Calculated properties

Formula	Space group	System	Functional	DMFT spectral gap in the paramagnetic state [eV]	Largest dynamically screened local magnetic moment along a single axis in the paramagnetic phase (DMFT) [μ_B]	Largest DMFT instantaneous on-site magnetic moment (z component) [μ_B]
monoclinic Fe5Ni2	C2/m	double counting: fixed, bands: r2scan, kelvin: 600	r²SCAN+DMFT at 600 K with a fixed double counting, paramagnetic	0.0	1.99	2.45